## GeTiZr (#139)
r²SCAN results
unit cell volume: 217.1 Å³
number of formula units Z: 4
volume per atom: 18.09 Å³

## Al₂O₇Si₂ (#15)
r2SCAN+U results
unit cell volume: 462.9 Å³
number of formula units Z: 4
volume per atom: 10.52 Å³

## BaF₉Mg₂Rb₃ (#164)
r²SCAN results
conventional cell volume (Z = 1): 249.0 Å³
volume per atom: 16.60 Å³

## Al₃MnScZr (#160)
r²SCAN results
unit-cell volume (hexagonal axes): 317.2 Å³
number of atoms in the cell: 18
volume per atom: 17.62 Å³

## Fe6BAs2 (P-62m)
r²SCAN results
conventional cell volume: 105.1 Å³
number of atoms in the cell: 9

## GaBAsSb (I212121)
PET-OMat-S+D3(BJ) (machine-learned potential) results
unit cell volume (16 atoms): 322.8 Å³

## AuCu (#221)
r2SCAN-L results
unit cell volume: 29.82 Å³
number of formula units Z: 1
volume per atom: 14.91 Å³

## CuMgSb₂Sr (#156)
RPBE results
unit cell volume (Z = 1): 146.0 Å³

## IrNbP (#189)
r²SCAN results
unit cell volume (Z = 3): 130.6 Å³
volume per atom: 14.51 Å³

## Cd₆S₇Zn (#160)
Stillinger-Weber (force field) results
cell volume (hexagonal axes, 42 atoms): 1009 Å³
volume per atom: 24.01 Å³

## BaSc2ZrO6 (P4/mmm)
PBEsol results
cell volume V: 127.4 Å³
number of formula units Z: 1
volume per atom: 12.74 Å³

## CoTe₃ (#162)
r2SCAN+rVV10 results
unit cell volume: 200.2 Å³
number of formula units Z: 2
volume per atom: 25.03 Å³

## CrNbSi₆W (#107)
PET-OMat-S (machine-learned potential) results
conventional cell volume: 243.3 Å³
number of formula units Z: 2

## Tl2AgScF6 (Fm-3m)
r²SCAN results
volume of the conventional unit cell: 682.4 Å³
number of atoms in the cell: 40
volume per atom: 17.06 Å³

## Li₇NbO₆ (#146)
r²SCAN results
volume of the conventional unit cell (hexagonal axes): 383.9 Å³
number of atoms in the cell: 42

## Au₄HfZn₃ (#123)
PET-OMAD-S (machine-learned potential) results
conventional cell volume: 130.7 Å³
number of formula units Z: 1

## BaCaO₆Zr₂ (#123)
BLYP results
conventional cell volume: 151.7 Å³
number of atoms in the cell: 10

## W7ReSi4 (P4/mmm)
r²SCAN results
unit cell volume (12 atoms): 174.7 Å³

## AgSeO3 (P21/m)
SevenNet-0 (machine-learned potential) results
unit cell volume (20 atoms): 267.3 Å³

## beta-BaCu₄S₃
PBE results
unit cell volume: 585.6 Å³
number of atoms in the cell: 32

## Ni₂Y₃Zn (#123)
PBEsol results
cell volume V (Z = 1): 117.4 Å³
volume per atom: 19.56 Å³

## fcc Ir (#225)
MS2 results
volume of the unit cell: 55.82 Å³
number of atoms in the cell: 4

## AgMg₆Sn (#123)
TPSS results
volume of the conventional unit cell: 170.6 Å³
number of atoms in the cell: 8

## AlSe (#225)
SCAN+rVV10 results
unit cell volume: 159.2 Å³
number of formula units Z: 4